Calculated properties

r²SCAN gives potassium hexahydroxoplumbate(IV) (space group R-3) (at 300 K) a median mean free path of heat-carrying phonons of 13 nm and a median velocity of the phonons responsible for heat conduction of 2.2 km/s.